When electrons in CaTi(SO4)3 (R3c) is calculated with HSE06+SOC (remark: The electrons are so heavy that they may hop rather than move in bands, which the calculation assumes), the thermoelectric power (TEP) at 900 K with doping of 1e+18 per cubic centimetre is -814 μV K⁻¹, the thermoelectric power (TEP) at 900 K with doping of 1e+19 per cubic centimetre is -616 μV K⁻¹, the thermoelectric power (TEP) at 900 K with doping of 1e+20 per cubic centimetre is -417 μV K⁻¹ and the thermoelectric power (TEP) at 900 K with doping of 1e+21 per cubic centimetre is -217 μV K⁻¹.
When a-Ge28As21Se51 (at.%) is calculated with r2SCAN+rVV10 (remark: a learned potential made the glass), the specific heat capacity in the harmonic approximation at 100 K is 0.220 kJ/(kg K), the specific heat capacity in the harmonic approximation at 150 K is 0.267 kJ/(kg K), the specific heat capacity in the harmonic approximation at 200 K is 0.289 kJ/(kg K), the specific heat capacity in the harmonic approximation at 250 K is 0.302 kJ/(kg K), the specific heat capacity in the harmonic approximation at 300 K is 0.309 kJ/(kg K) and the specific heat capacity in the harmonic approximation at 400 K is 0.316 kJ/(kg K).
When Ti3FeCu2S8 (R-3m) is calculated with r2SCAN meta-GGA, the resistivity × MFP, worst axis is 49.5 ×10⁻¹⁶ Ω m².
We ran r2SCAN meta-GGA on HfCaSi2O7 (C2) (T = 300 K) and found that its frequency ω at which the normalized cumulative κ_L of 100 nm grains reaches 50% is 108 cm⁻¹ and its frequency ω at which the normalized cumulative κ_L of 100 nm grains reaches 90% is 411 cm⁻¹.
We ran WC on a (101)-oriented Ru2CsAs2 surface (I4/mmm) (15.5 Å thick) and found that its work function is 3.91 eV.
We ran Boltzmann equation in r2SCAN, with Ca's mass set to 24.3 on Be2CaAs2 (P-3m1) (temperature: 300, mass of: Ca, mass: 24.3) and found that its share of κ_lat due to interband phonon tunnelling at 300 K (r2SCAN, Boltzmann equation, mass substitution on one element) is 0.38 %, its relative weight of four-phonon processes in the scattering of heat-conducting phonons at 300 K after changing the mass of one atomic species (r2SCAN Boltzmann transport) is 8.4 %, its phonon mean free path at 50% cumulative lattice thermal conductivity at 300 K (BTE, r2SCAN, one element's mass changed) is 51.8 nm, its lattice thermal conductivity along the a axis at 300 K from the Boltzmann transport equation in r2SCAN with the atomic mass of one element changed is 27.56 W/m-K, its b-axis lattice thermal conductivity at 300 K (BTE, r2SCAN) with the atomic mass of one element changed is 27.56 W/m-K and its phonon thermal conductivity in the c direction at 300 K from the BTE with r2SCAN force constants and one element assigned a different mass is 14.69 W/m-K.
When a Cs_i center in CdRb2CsH5 (I4/mcm) is calculated with HSE06 hybrid DFT, the ε(0/+1) − E_v is 3.33 eV and the E_c − ε(0/+1) is 0.46 eV.
When the (310) surface of PrRe4B4 (P42/n) is calculated with r2SCAN meta-GGA, the surface energy σ is 2.21 J m⁻².
When GaV4Nb (Cmmm) is calculated with r2SCAN meta-GGA, the electronic DOS at the Fermi energy is 0.88 per eV per atom.
When TaInO4 (C2/m) (T = 600 K) is calculated with r2SCAN meta-GGA, the κ_ph ∥ a is 2.9 W/m-K, the LTC along the b-axis is 5.0 W/m-K and the LTC along the c-axis is 2.5 W/m-K.
When AgCd2P2O8 (P-1) is calculated with r2SCAN meta-GGA, the 2p orbital population per O atom (occupied states) is 5.1 and the band center ε_2p − E_VBM of occupied O states is -3.51 eV.
When NpRbSbO6 (Imma) is calculated with r2SCAN meta-GGA, the net spin moment is 0.00 μB per atom.